{"compound": "SrLu2O4", "space_group": "Pnma", "method": "PBEsol, at the ground state's structure", "estimated depth of Ce³⁺'s 5d level below the conduction band [eV]": 0.39}